First-principles data

CSi9 (space group No. 44) was studied in DFT-PBEsol, where its unit cell volume equals 353.9 Å³ and its number of formula units Z equals 2.

Within DFT-PBEsol, Y3PTe2 (space group P-3m1) is found to have a unit-cell volume (Z = 1) of 155.9 Å³.

Within DFT-PBE, MnReZr (space group No. 74) is found to have a cell volume V (12 atoms) of 194.2 Å³.

Within PET-OMat-S (machine-learned potential), C2MoW (space group No. 2) is found to have a unit-cell volume of 91.52 Å³ and a number of atoms in the cell of 8.

HKTe (space group No. 11) was studied in vdW-DF3-opt2, where its volume of the conventional unit cell (6 atoms) equals 176.7 Å³ and its volume per atom equals 29.46 Å³.

InGa2Al2As5 (space group R3m) was studied in PET-MAD-S 1.6 (machine-learned potential), where its volume of the unit cell (hexagonal axes) equals 718.6 Å³ and its number of atoms in the cell equals 30.

Within SevenNet-l3i5 (machine-learned potential), CsF6SnTl (space group No. 156) is found to have a volume of the conventional unit cell (Z = 1) of 187.8 Å³.

Within MACE-MPA-0 (machine-learned potential), Sr3As4 (space group Fdd2) is found to have a unit cell volume of 1612 Å³ and a number of atoms in the cell of 56.